DFT-r2SCAN run on Hf2Te (C2/m, no. 12) finished: square root of the Fermi-surface average of v_F² = 2.67 10⁵ m/s, Drude plasma frequency for E ∥ a = 1.58 eV, plasma frequency along the b axis = 2.88 eV, unscreened plasma frequency along c = 1.68 eV